Computed values

| Crystal | Symmetry | Case | Method | Remark | Result |
|---|---|---|---|---|---|
| WMoIrCo | Pmmm | (001) plane strained biaxially by +1.2% | PBEsol | - | volume 13.9 Å3/atom |
| K<sub>2</sub>SnI<sub>6</sub> | Fm-3m | - | SCAN | doubtful: the gap is so narrow that the bands may be inverted | orientationally averaged effective hole mass (harmonic average) 0.865 mₑ |
| BaPtGa | P2<sub>1</sub>3 | - | r2SCAN+rVV10+SOC | - | density of states within about 0.4 eV of the Fermi energy 0.574 states/eV per atom |
| Li<sub>4</sub>SrN<sub>2</sub> | I4<sub>1</sub>/amd | hole carriers | HSE06+SOC | - | S (900 K, doping 1e+18 cm⁻³) 820 μV K⁻¹; S (900 K, doping 1e+19 cm⁻³) 622 μV K⁻¹; S (900 K, doping 1e+20 cm⁻³) 424 μV K⁻¹; S (900 K, doping 1e+21 cm⁻³) 231 μV K⁻¹ |
| NaRa<sub>3</sub>Ti<sub>5</sub>Ta<sub>3</sub>O<sub>21</sub> | Cmc2<sub>1</sub> | - | r2SCAN | - | modulus of elasticity in shear 82 GPa; elastic modulus 209 GPa |
| AgMgMnCl6 | P-31c | - | r2SCAN+U | - | saturation magnetization 0.23 T; spin polarization at the Fermi level 100 % |
| TlYbS2 | R-3m | - | r2SCAN | - | % change in a per 1% change in cell volume 0.32; percent change in lattice parameter c per 1% change in volume 0.35 |
| β-HfB<sub>2</sub>O<sub>5</sub> | - | - | r2SCAN | - | frequency of the most intense Raman mode 922 cm-1; integrated intensity of the strongest Raman line as a percentage of the total 7; Raman efficiency (strongest line) 11 ×10⁻⁹ per cm per sr; combined scattering efficiency of all Raman-active modes 160 ×10⁻⁹ per cm per sr; average electronic dielectric constant 3.78 |
| ZrPd4Sn | Cmmm | - | r2SCAN | - | resistivity–mean free path product along the worst axis 21.0 ×10⁻¹⁶ Ω m² |
| In<sub>4</sub>Sn<sub>2</sub>Bi | R-3m | - | r2SCAN | - | E<sub>f</sub> 0.11 eV/atom |
| Hf<sub>6</sub>CoGe<sub>2</sub> | P-62m | - | r2SCAN | - | PDOS(E<sub>F</sub>) of hafnium 5d orbitals per eV per atom of Hf 0.94; PDOS(E<sub>F</sub>) of cobalt 3d orbitals per eV per atom of Co 0.93; PDOS(E<sub>F</sub>) of germanium 4s orbitals per eV per atom of Ge 0.014; PDOS(E<sub>F</sub>) of germanium 4p orbitals per eV per atom of Ge 0.22 |
| Sr3GeO5 | P4/ncc | holes | HSE06+SOC | - | (PF/τ)_max (300 K) 45 ×10¹⁰ W/(m K² s); (PF/τ)_max (600 K) 58 ×10¹⁰ W/(m K² s); (PF/τ)_max (900 K) 61 ×10¹⁰ W/(m K² s) |
| Cr<sub>5</sub>P<sub>3</sub> | I4/mcm | - | r2SCAN | - | density of states at the Fermi energy 0.71 per eV per atom |
| Ba<sub>3</sub>Sc<sub>2</sub>O<sub>7</sub> | I4/mmm | - | r2SCAN | - | net magnetization 0.17 μB/atom |
| MgNiF<sub>5</sub> | P2<sub>1</sub>/c | - | r2SCAN+U | - | volume 11.2 Å3/atom |
| V<sub>2</sub>W<sub>2</sub>O<sub>11</sub> | C2/m | - | r2SCAN+U+rVV10 | - | volume 13.0 Å3/atom |
| Ba<sub>2</sub>RhIr | R3m | - | r2SCAN+rVV10 | - | Fermi-level DOS including spin-orbit effects 0.81 per eV per atom |
| C16H4AgCl4N8 | I41/a | - | r2SCAN+rVV10 | - | λ at the reflectance dip 440 nm; reflectivity at the dip 5 % |
| SrIrPtGa2 | P4/nmm | - | r2SCAN | - | reflectance at a wavelength of 450 nm 55 %; reflectance at a wavelength of 550 nm 62 %; reflectance at a wavelength of 633 nm 61 %; reflectance at a wavelength of 650 nm 61 % |
| Pb(111) on HfC(001) (rock salt structure) | - | - | r2SCAN+rVV10 | - | W<sub>sep</sub> 1.04 J m⁻²; effective work of adhesion min(W<sub>sep</sub>, 2γ_metal) 0.93 J m⁻²; equilibrium contact angle 0 degrees; interfacial separation 2.79 Å |
| monoclinic hafnium dioxide | - | pair made of a Si atom occupying a Hf lattice site and a Ti atom occupying a Hf lattice site | HSE06 | the host may rearrange around Si_Hf–Ti_Hf(+2); shallow levels aren't counted | highest thermodynamically stable charge state 2 e |
| CdZnSeTe | R3m | - | PET-OMat-S (machine-learned potential) | without LO-TO splitting | highest optical phonon frequency at Γ 171 cm-1 |
| Tl2IrF6 | P-3m1 | 193Ir Mössbauer spectrum | r2SCAN | - | isomer shift at Ir nuclei with respect to a metallic Ir absorber -1.61 mm/s |
| Cs<sub>2</sub>Pu<sub>2</sub>ZrS<sub>6</sub> | C2/m | - | r2SCAN+rVV10 | - | electron effective mass along the b axis 16 mₑ; a-axis electron effective mass 33 mₑ |